{"formula": "Sb1 Zr8", "sg": "I4/mmm", "xc": "r2SCAN", "states at the Fermi level per eV per atom of its element (Zr 4d)": 0.92, "states at the Fermi level per eV per atom of its element (Sb 5s)": 0.026, "states at the Fermi level per eV per atom of its element (Sb 5p)": 0.17}
{"formula": "Hg2 I1 Te1", "sg": "Ima2", "xc": "r2SCAN+rVV10", "states at the Fermi level per eV per atom of its element (Hg 5d)": 0.002, "states at the Fermi level per eV per atom of its element (Te 5s)": 0.004, "states at the Fermi level per eV per atom of its element (Te 5p)": 0.12, "states at the Fermi level per eV per atom of its element (I 5p)": 0.037}
{"formula": "Ag1 La3 Rh1", "sg": "P-1", "xc": "r2SCAN", "states at the Fermi level per eV per atom of its element (La 5d)": 1.11, "states at the Fermi level per eV per atom of its element (La 4f)": 0.11, "states at the Fermi level per eV per atom of its element (Rh 4d)": 0.20, "states at the Fermi level per eV per atom of its element (Ag 4d)": 0.062}
{"formula": "Ag1 Ba1 Pd1 Sb2", "sg": "P4/nmm", "xc": "r2SCAN+rVV10", "states at the Fermi level per eV per atom of its element (Ba 5d)": 0.39, "states at the Fermi level per eV per atom of its element (Pd 4d)": 0.39, "states at the Fermi level per eV per atom of its element (Ag 4d)": 0.065, "states at the Fermi level per eV per atom of its element (Sb 5s)": 0.044, "states at the Fermi level per eV per atom of its element (Sb 5p)": 0.47}
{"formula": "As2 Bi3 Te1 Y6", "sg": "C2/m", "xc": "r2SCAN+rVV10", "states at the Fermi level per eV per atom of its element (Te 5p)": 0.048}
{"formula": "Ca1 Pd1 Te1", "sg": "P63/mmc", "xc": "r2SCAN", "states at the Fermi level per eV per atom of its element (Ca 3d)": 0.001, "states at the Fermi level per eV per atom of its element (Pd 4d)": 0.003, "states at the Fermi level per eV per atom of its element (Te 5s)": 0.001, "states at the Fermi level per eV per atom of its element (Te 5p)": 0.005}
{"formula": "Bi1 La8 Sn5", "sg": "I-4", "xc": "r2SCAN", "states at the Fermi level per eV per atom of its element (La 5d)": 1.30, "states at the Fermi level per eV per atom of its element (La 4f)": 0.080, "states at the Fermi level per eV per atom of its element (Sn 5s)": 0.010, "states at the Fermi level per eV per atom of its element (Sn 5p)": 0.10, "states at the Fermi level per eV per atom of its element (Bi 6s)": 0.009, "states at the Fermi level per eV per atom of its element (Bi 6p)": 0.070}
{"formula": "V6SnAs", "sg": "Pm-3", "xc": "r2SCAN", "states at the Fermi level per eV per atom of its element (V 3d)": 0.95, "states at the Fermi level per eV per atom of its element (Sn 5s)": 0.007, "states at the Fermi level per eV per atom of its element (Sn 5p)": 0.11, "states at the Fermi level per eV per atom of its element (As 4s)": 0.005, "states at the Fermi level per eV per atom of its element (As 4p)": 0.044}
{"formula": "Co1 Ge2 Lu1", "sg": "Cmcm", "xc": "r2SCAN", "states at the Fermi level per eV per atom of its element (Lu 5d)": 0.41, "states at the Fermi level per eV per atom of its element (Lu 4f)": 0.002, "states at the Fermi level per eV per atom of its element (Co 3d)": 0.67, "states at the Fermi level per eV per atom of its element (Ge 4s)": 0.032, "states at the Fermi level per eV per atom of its element (Ge 4p)": 0.19}
{"formula": "C1 Co1 Cu1 Y2", "sg": "P4/mmm", "xc": "r2SCAN", "states at the Fermi level per eV per atom of its element (Y 4d)": 0.48, "states at the Fermi level per eV per atom of its element (Co 3d)": 0.54, "states at the Fermi level per eV per atom of its element (Cu 3d)": 0.069, "states at the Fermi level per eV per atom of its element (C 2p)": 0.11}
{"formula": "Ir1 Sc2 Si2", "sg": "P4/mbm", "xc": "r2SCAN", "states at the Fermi level per eV per atom of its element (Sc 3d)": 0.92, "states at the Fermi level per eV per atom of its element (Ir 5d)": 0.38, "states at the Fermi level per eV per atom of its element (Si 3p)": 0.12}
{"formula": "C3 V4", "sg": "Cmmm", "xc": "r2SCAN", "states at the Fermi level per eV per atom of its element (V 3d)": 0.97, "states at the Fermi level per eV per atom of its element (C 2p)": 0.095}